Simulation summary

## YVPt6 [No. 123]
r²SCAN results
elastic constant (C11): 303 GPa
elastic constant (C12): 177 GPa
elastic constant (C13): 167 GPa
elastic constant (C33): 305 GPa
elastic constant (C44): 106 GPa
elastic constant (C66): 114 GPa

## C12H24INaO6 [No. 148]
r2SCAN+rVV10 results
elastic constant (C11): 26.0 GPa
elastic constant (C12): 8.4 GPa
elastic constant (C13): 12.0 GPa
elastic constant (C33): 28.8 GPa
elastic constant (C44): 10.5 GPa
elastic constant (C14): 0.7 GPa

## Cd2Si2As3P [No. 5]
r²SCAN results
elastic constant (C44): 46.0 GPa
elastic constant (C55): 30.4 GPa
elastic constant (C66): 50.0 GPa
elastic constant (C15): -16.4 GPa
elastic constant (C25): 2.8 GPa
elastic constant (C35): 9.2 GPa

## SrVO3 [No. 2]
r2SCAN+U results
elastic constant (C11): 155 GPa
elastic constant (C12): 39.6 GPa
elastic constant (C13): 55.3 GPa
elastic constant (C22): 106 GPa
elastic constant (C23): 61.3 GPa
elastic constant (C33): 109 GPa

## SrZn2MnF8 [I-4]
r2SCAN+U results
elastic constant (C11): 122 GPa
elastic constant (C12): 69.9 GPa
elastic constant (C13): 56.1 GPa
elastic constant (C33): 108 GPa
elastic constant (C44): 16.5 GPa
elastic constant (C66): 8.1 GPa

## RbCrUO6(OH)·H2O [P21/c]
r²SCAN results
elastic constant (C11): 22.3 GPa
elastic constant (C12): 15.2 GPa
elastic constant (C13): 12.9 GPa
elastic constant (C22): 38.7 GPa
elastic constant (C23): 11.7 GPa
elastic constant (C33): 42.5 GPa

## Fe3TiV2(PO4)6 [No. 1]
r2SCAN+U results
elastic constant (C45): -5.2 GPa
elastic constant (C46): -0.4 GPa
elastic constant (C56): 10.2 GPa

## Bi11Sb [Cm]
r2SCAN+rVV10 results
elastic constant (C46): 10.7 GPa

## Sr2PdIrO6 [C2/m]
r²SCAN results
elastic constant (C11): 159 GPa
elastic constant (C12): 68.7 GPa
elastic constant (C13): 71.5 GPa
elastic constant (C22): 235 GPa
elastic constant (C23): 129 GPa
elastic constant (C33): 254 GPa

## Zr3PN [No. 63]
r²SCAN results
elastic constant (C11): 311 GPa
elastic constant (C12): 123 GPa
elastic constant (C13): 114 GPa
elastic constant (C22): 251 GPa
elastic constant (C23): 118 GPa
elastic constant (C33): 353 GPa

## TiAlB4 [No. 71]
r²SCAN results
elastic constant (C44): 143 GPa
elastic constant (C55): 156 GPa
elastic constant (C66): 240 GPa

## AgVP2Se6 [No. 1]
r2SCAN+rVV10 results
elastic constant (C11): 90.5 GPa
elastic constant (C12): 37.2 GPa
elastic constant (C13): 8.3 GPa
elastic constant (C22): 94.1 GPa
elastic constant (C23): 9.6 GPa
elastic constant (C33): 32.7 GPa

## C11H16NO5P [P21]
r2SCAN+rVV10 results
elastic constant (C11): 32.1 GPa
elastic constant (C12): 24.2 GPa
elastic constant (C13): 8.8 GPa
elastic constant (C22): 33.4 GPa
elastic constant (C23): 11.2 GPa
elastic constant (C33): 18.0 GPa

## Tb10B2Br15 [No. 2]
r2SCAN+rVV10 results
elastic constant (C24): -0.1 GPa
elastic constant (C25): 1.5 GPa
elastic constant (C26): 2.5 GPa
elastic constant (C34): -3.6 GPa
elastic constant (C35): 1.0 GPa
elastic constant (C36): 3.1 GPa

## Tb4HfAl15 [R-3m]
r²SCAN results
elastic constant (C11): 164 GPa
elastic constant (C12): 37.1 GPa
elastic constant (C13): 51.6 GPa
elastic constant (C33): 176 GPa
elastic constant (C44): 77.3 GPa
elastic constant (C14): -0.4 GPa

## ordered Hf1.5Ti1.5In [No. 47]
r²SCAN results
elastic constant (C11): 141 GPa
elastic constant (C12): 82.1 GPa
elastic constant (C13): 85.3 GPa
elastic constant (C22): 140 GPa
elastic constant (C23): 75.9 GPa
elastic constant (C33): 142 GPa

## BaGa2Te2Se2 [No. 66]
r2SCAN+rVV10 results
elastic constant (C44): 11.0 GPa
elastic constant (C55): 18.4 GPa
elastic constant (C66): 18.0 GPa

## Tb3ReB7 [Cmcm]
r²SCAN results
elastic constant (C11): 344 GPa
elastic constant (C12): 89.2 GPa
elastic constant (C13): 91.7 GPa
elastic constant (C22): 322 GPa
elastic constant (C23): 89.2 GPa
elastic constant (C33): 373 GPa

## C12H22Br2MgN10O6 [P-1]
r2SCAN+rVV10 results
elastic constant (C45): 2.0 GPa
elastic constant (C46): 0.3 GPa
elastic constant (C56): 1.0 GPa

## NbPdB [Cmcm]
r²SCAN results
elastic constant (C11): 329 GPa
elastic constant (C12): 197 GPa
elastic constant (C13): 211 GPa
elastic constant (C22): 314 GPa
elastic constant (C23): 177 GPa
elastic constant (C33): 366 GPa

## MgMn4O8 [No. 2]
r2SCAN+U results
elastic constant (C45): 16.5 GPa
elastic constant (C46): -7.4 GPa
elastic constant (C56): -2.9 GPa

## Pd4Cu3As [No. 139]
r²SCAN results
remark: elastically unstable
elastic constant (C11): 269 GPa
elastic constant (C12): 86.2 GPa
elastic constant (C13): 143 GPa
elastic constant (C33): 231 GPa
elastic constant (C44): 57.6 GPa
elastic constant (C66): -4.6 GPa

## TcH3C2O2Cl2 [No. 2]
r2SCAN+rVV10 results
elastic constant (C11): 37.8 GPa
elastic constant (C12): 7.6 GPa
elastic constant (C13): 8.1 GPa
elastic constant (C22): 23.6 GPa
elastic constant (C23): 6.2 GPa
elastic constant (C33): 27.6 GPa

## CoAsO4 [No. 12]
r2SCAN+U+rVV10 results
elastic constant (C46): -79.7 GPa

## CrSn(PO4)2 [No. 11]
r2SCAN+U results
elastic constant (C46): 10.2 GPa

## LiTlNd2Mo4O16 [No. 15]
r²SCAN results
elastic constant (C11): 82.4 GPa
elastic constant (C12): 36.2 GPa
elastic constant (C13): 27.9 GPa
elastic constant (C22): 110 GPa
elastic constant (C23): 36.3 GPa
elastic constant (C33): 89.0 GPa

## Ta2VMo6 [No. 12]
r²SCAN results
elastic constant (C46): 28.0 GPa

## PdRhF6 [No. 148]
r²SCAN results
elastic constant (C11): 82.0 GPa
elastic constant (C12): 25.4 GPa
elastic constant (C13): 47.1 GPa
elastic constant (C33): 103 GPa
elastic constant (C44): 36.9 GPa
elastic constant (C14): -15.6 GPa

## BaCa3Te4 [P63/mmc]
r2SCAN+rVV10 results
elastic constant (C11): 64.4 GPa
elastic constant (C12): 23.9 GPa
elastic constant (C13): 25.9 GPa
elastic constant (C33): 68.3 GPa
elastic constant (C44): 29.9 GPa

## C9H16ClCuNO8 [P-1]
r2SCAN+rVV10 results
elastic constant (C11): 66.8 GPa
elastic constant (C12): 21.8 GPa
elastic constant (C13): 13.7 GPa
elastic constant (C22): 30.8 GPa
elastic constant (C23): 16.4 GPa
elastic constant (C33): 31.9 GPa

## La4IrAg [No. 216]
r²SCAN results
elastic constant (C11): 53.1 GPa
elastic constant (C12): 50.3 GPa
elastic constant (C44): 13.9 GPa

## ordered Zr0.75Ti0.25Mn2 [No. 1]
r²SCAN results
elastic constant (C45): 0.2 GPa
elastic constant (C46): 0.9 GPa
elastic constant (C56): 8.7 GPa